Within r2SCAN, CaLa2MgIr (P4/mmm) is found to have a bandgap calculated with spin–orbit coupling (SOC) of 0.00 eV. rhombohedral CdSnAsP (R3m, No. 160) was studied in r2SCAN+rVV10, where its volume-normalized absorption cross section of a small nanosphere in water (400–700 nm) equals 6.9 μm²/μm³ and its volume-normalized absorption cross section of a small nanosphere in water (700–1350 nm) equals 2.5 μm²/μm³.